DFT results

According to HSE06, Cs3Nb2Cl15 (space group #150) has a calculated band gap of 2.4 eV.